Calculated properties

At the SevenNet-0 (machine-learned potential) level, the Y-Zn-In compound Y2ZnIn3 (Cm, no. 8) shows a formation energy of -0.47 eV atom⁻¹. At the strained cells' stresses (r²SCAN) level, the silver indium tin sulfide AgInSnS4 (Imma, no. 74) shows a P-wave modulus (AMSET input) of 102 GPa. At the EV93 level, Mg4SiGe3P2As6 (P1, no. 1) (ε_[001] = +0.75%, uniaxial) shows a calculated Eg (direct) of 1.573 eV. At the HSE06+D3(BJ) level, CFN (Pmmn, no. 59) shows a calculated Eg (direct) of 7.120 eV. According to r2SCAN meta-GGA, Pd2Cm2O7 (Fd-3m, no. 227) has a Cm spin moment magnitude (with SOC) of 6.02 μB. According to r2SCAN meta-GGA, jalpaite (Ag3CuS2) has an avg. Bader charge (Ag) of 0.39 e, an avg. Bader charge (Cu) of 0.38 e and an avg. Bader charge (S) of -0.77 e. According to r2SCAN meta-GGA, the lanthanum manganese nitride La2MnN3 (Immm, no. 71) has an average phonon frequency of the La atoms of 135 cm⁻¹, an average phonon frequency of the Mn atoms of 235 cm⁻¹ and an average phonon frequency of the N atoms of 383 cm⁻¹. At the HSE06+SOC level, n-type carriers in Ba(BrO3)2·H2O (C2/c, no. 15) shows a peak τ-scaled power factor σS²/τ at 300 K of 13 ×10¹⁰ W/(m K² s), a peak τ-scaled power factor σS²/τ at 600 K of 25 ×10¹⁰ W/(m K² s) and a peak τ-scaled power factor σS²/τ at 900 K of 32 ×10¹⁰ W/(m K² s). According to r²SCAN with HSE06 band edges, Mg vacancy in Ca3MgO4 (Cmmm) has a number of unpaired electrons (q = -1) of 1 and a number of unpaired electrons (q = -2) of 0.00. According to HSE06 hybrid DFT, ThTe2Cl2 (C2/m, no. 12) has a calculated electronic band gap Eg with SOC included of 0.00 eV. At the r2SCAN meta-GGA level, the calcium thorium plutonium nitride Ca3Th2PuN6 (C2/m, no. 12) shows a magnetization M of 0.00 μB/atom. According to HSE06 hybrid DFT, the Mn-Fe-Pt compound MnFe4Pt3 (Pmm2, no. 25) (remark: not the ground state; doubtful: the cell isn't fully relaxed) has a calculated bandgap of 0.00 eV. At the r2SCAN meta-GGA level, a (110)-oriented surface of Mn-Ni compound MnNi4 (I4/m, no. 87) (top layer a half layer of Mn, then Ni) shows a sphere-integrated magnetisation of the outermost manganese atoms of 4.02 μB and a sphere-integrated magnetisation of the outermost nickel atoms of 0.80 μB. At the HSE06 hybrid DFT level, C12H15Cl2CoN4O (P-1) shows a calculated direct band gap of 4.06 eV and a calculated electronic band gap Eg with SOC included of 4.03 eV. According to r2SCAN meta-GGA, the rubidium palladium fluoride Rb2PdF4 (P4/mmm, no. 123) has a Rb 4p orbital occupancy per atom of 6.0, a normalized first moment of the occupied Rb 4p projected density of states about the VBM of -9.36 eV, a Pd 4d orbital occupancy per atom of 8.4, a normalized first moment of the occupied Pd 4d projected density of states about the VBM of -1.67 eV, a F 2p orbital occupancy per atom of 5.7 and a normalized first moment of the occupied F 2p projected density of states about the VBM of -3.85 eV. At the DFT (PBEsol) level, Ra2LaPO6 (Fm-3m, no. 225) (remark: without LO-TO splitting) shows a highest-frequency Γ mode without LO–TO splitting of 726 cm⁻¹. According to r²SCAN+rVV10, the nickel platinum selenide NiPt3Se8 (R-3m, no. 166) has a single-crystal elastic constant C11 of 146 GPa, a single-crystal elastic constant C12 of 52.2 GPa, a single-crystal elastic constant C13 of 16.7 GPa, a single-crystal elastic constant C33 of 32.4 GPa, a single-crystal elastic constant C44 of 6.9 GPa and a single-crystal elastic constant C14 of 0.5 GPa. At the r²SCAN+U level, the potassium cerium plutonium oxide K2CePuO4 (P2/m, no. 10) shows a formation energy of -2.89 eV atom⁻¹. At the r²SCAN+rVV10 level, sodium hydroxide (P21/m, no. 11) shows an electron DOS mass mde of 0.47 mₑ, a Nc at 300 K of 8.1e+18 per cm³, an effective mass of a hole (m*h) of 2.2 mₑ, a mh* (DOS) of 4.2 mₑ, a valence-band effective DOS at 300 K of 2.2e+20 per cm³ and an energy separation between the two highest valence bands of 0.11 eV. According to r²SCAN+rVV10, monolayer SnO on 1T-TaSe2 has an energy per unit area to separate the interface into unrelaxed slabs of 0.247 J/m^2, a vertical distance between the monolayer and the surface of 3.499 Å and a contact work function of 4.820 eV. At the DD-RSH-CAM level, hydrogen in an interstitial position (H_i) in CaZn(CO3)2 (R-3, no. 148) shows a (+/-) level relative to the valence band maximum of 5.10 eV and a (+/-) level's depth below the conduction band minimum of 3.86 eV. At the HSE06+D3 level, NdBiOS2 (P4/nmm, no. 129) shows a formation energy of -1.85 eV atom⁻¹. At the r2SCAN meta-GGA level, a (010)-oriented surface of scandium selenide Sc5Se7 (C2/m, no. 12) (top layer Sc5Se7, then Sc5Se7) shows a γ_surf of 0.95 J/m^2. At the r2SCAN meta-GGA level, the Sr-Sc-Pd compound SrSc2Pd3 (P4/mmm, no. 123) shows an EFG Vzz (Sr) of -8.77 ×10²¹ V/m², a ηQ(Sr) of 0.00, a Sr quadrupolar coupling constant CQ (absolute value) of 64.7 MHz, a highest Sr NQR frequency of 10.8 MHz, an EFG Vzz (Sc) of 1.19 ×10²¹ V/m² and a ηQ(Sc) of 0.00. According to r²SCAN with HSE06 band edges, Ge on Sn's site in Sn3GeO8 (Immm) (site 4f at 0.25 0.5 0, in the growth that favours it most) has a defect formation energy ΔHD,q (q = +2, EF = EV) of -0.13 eV, a defect formation energy ΔHD,q (q = +1, EF = EV) of -0.35 eV and a defect formation energy ΔHD,q (q = 0, EF = EV) of 0.16 eV. At the r2SCAN meta-GGA level, a dilute solid solution of zinc in yuanjiangite (AuSn) (remark: it replaces Sn) shows a ΔH_soln (at solute saturation) of 0.21 eV and a ΔV of -10.4 Å³ per solute atom. At the r2SCAN meta-GGA level, HfTaNiP (P21/m) shows a Fermi-level DOS including spin-orbit effects of 0.64 per eV per atom and a cohesive energy Ec including the spin-orbit interaction of 6.26 eV atom⁻¹. According to DFT (PBEsol), the Cs-Ba-Sr-Bi compound Cs4BaSr3Bi4 (I-42m, no. 121) ((001) plane strained biaxially by +1.6%) has a lowest ω_opt(Γ) (< 0 if imaginary) of 22.54 cm⁻¹. According to r2SCAN meta-GGA, Se on Si's site next to interstitial Ni in diamond cubic Si (Fd-3m) has a binding energy Eb for Se_Si^•• + Ni_i^× -> (Se_Si-Ni_i)^•• (positive means attraction) of -0.05 eV, a binding energy Eb for Se_Si^• + Ni_i^× -> (Se_Si-Ni_i)^• (positive means attraction) of 0.03 eV and a binding energy Eb for Se_Si^× + Ni_i^× -> (Se_Si-Ni_i)^× (positive means attraction) of 0.18 eV. At the r²SCAN+U shifted to the HSE06 gap level, Mn2(PO4)(P2O7) (P-1) shows a calculated blueshift of the absorption onset from the bandgap of 0.09 eV, a direct absorption onset at α = 10 μm⁻¹ of 2.51 eV, an optical absorption coefficient for vertical transitions at a wavelength of 589 nm of 6.8 per μm and a maximum theoretical PV efficiency for a 0.5-micrometer-thick absorber (direct absorption only) of 23.3 %. At the r²SCAN, against HSE06's band edges level, copper in an interstitial position (Cu_i) in yttrium bismuth oxide Y3BiO6 (R-3, no. 148) shows a donor ionisation energy (EC − ED) of 1.81 eV and a defect acceptor level above the valence band edge of 2.03 eV. At the r2SCAN meta-GGA level, SrCu5Zn7 (Imm2) shows a formation energy of -0.12 eV atom⁻¹.